Simulation summary

Compound; Space group; Functional; Spin polarisation of current [%]
CaF11Ta2; Ibam, orthorhombic; r2SCAN; 100
K4TlPu3Se8; R-3m; r²SCAN+rVV10; -34
FeKS3Zr; Cmcm, orthorhombic; r2SCAN; -100
ClI7Sc3; Cm, monoclinic; r²SCAN+rVV10; 100
Cs3F9LaNa2; P-3m1, trigonal; r2SCAN; -100